According to r²SCAN, Zr5SiSb2 (space group I4/mcm) has a free-carrier plasma frequency of 2.86 eV, a √⟨v_F²⟩ of 3.37 ×10⁵ m/s, a ρ0λ product of 22.3 ×10⁻¹⁶ Ω m², an ωp,min of 2.26 eV, a highest plasma frequency ωp in any direction of 3.78 eV and a product of resistivity and electron mean free path along the most favourable axis of 14.2 ×10⁻¹⁶ Ω m².